Computed values

Q: What does r²SCAN give for La2CuSn (P21/m)?
A: The elastic constant C44 is 31.2 GPa, the elastic constant C55 is 15.9 GPa, the elastic constant C66 is 27.9 GPa, the elastic constant C15 is -1.2 GPa, the elastic constant C25 is -1.4 GPa and the elastic constant C35 is -0.9 GPa.

Task: estimate the r2SCAN+rVV10 result for Pnma Ca2Sn(001) on P42/nmc ZrO2(001).
Answer: work per unit area to separate the interface into two free surfaces 1.19 J/m², minimum distance across the interface d_min 2.27 Å and dipole-induced potential shift at the interface -1.08 eV

Task: estimate the r²SCAN result for Zr2CoP2 (zirconium cobalt phosphide) (No. 194).
Answer: formation energy -1.3 eV atom⁻¹

Task: estimate the r²SCAN result for ordered ScSe0.5S0.5 (No. 194).
Answer: main component Vzz of the EFG tensor at Sc -0.61 ×10²¹ V/m², EFG asymmetry (Sc) 0.00, magnitude of the Sc quadrupole coupling constant 3.26 MHz, Sc NQR frequency ν_NQR (highest line) 0.699 MHz, main component Vzz of the EFG tensor at Se 3.82 ×10²¹ V/m² and EFG asymmetry (Se) 0.00

Task: estimate the r2SCAN with HSE06's shift result for Se66Si34 glass (remark: a learned potential made the glass).
Answer: refractive index at 1550 nm 2.099

Q: What does r2SCAN+U+rVV10 give for K2WBr2Cl4 (I4/m)?
A: The Néel temperature is 10 K, the mean-field ordering temperature is 14 K, the paramagnetic Curie–Weiss temperature is -17 K, the magnon band width is 4.0 meV, the maximum spin-wave velocity is 3.3 km/s and the lowest magnon propagation speed is 1.8 km/s.

Task: estimate the r²SCAN result for Y2ScCBi (No. 123).
Answer: plasma frequency 3.45 eV, root-mean-square Fermi velocity 3.95 ×10⁵ m/s, product of resistivity and mean free path 19.2 ×10⁻¹⁶ Ω m², minimum plasma frequency 3.41 eV, maximum plasma frequency 3.47 eV and product of resistivity and electron mean free path along the most favourable axis 18.4 ×10⁻¹⁶ Ω m²

Task: estimate the LDA result for ordered Cs0.5Rb0.5K2TeH (No. 139) (-1.5% uniaxial strain along [110]).
Answer: elastic strain energy 0.739 meV atom⁻¹ and σ_uniaxial (tensile > 0) -0.510 GPa